* HfTa3C4 [P4/mmm]: r²SCAN lowest optical-branch frequency at the BZ center (negative for an imaginary mode) 116.6 cm-1
* hexagonal Na3P [P63/mmc], +1% biaxial strain in the (0001) plane: PBEsol lowest optical-branch frequency at the BZ center (negative for an imaginary mode) 89.05 cm-1
* MoN₂Zr [No. 187]: SevenNet-l3i5 (machine-learned potential) lowest optical-branch frequency at the BZ center (negative for an imaginary mode) 152.4 cm-1
* AgCuRuTi [No. 99]: PBEsol lowest optical-branch frequency at the BZ center (negative for an imaginary mode) 117.9 cm-1